Calculations on a Pd2B (010)/rhombohedral BaTiO3 (11-20) junction with r2SCAN+rVV10 yield a shortest distance across of 1.35 Å and an interface dipole of 1.02 eV.

With r2SCAN, we obtain for the (10-10) surface of Tb5Si3B (P63/mcm) (ending in Si over Tb) a work function of 4.50 eV.

Calculations on LiCr5Te8 (F-43m) with r2SCAN+rVV10 yield a magnetisation of 0.47 T and a spin polarisation at Fermi level of 93 %.

Calculations on triclinic copper titanate (P-1) with r2SCAN and HSE06 yield a static dielectric constant of 22.3.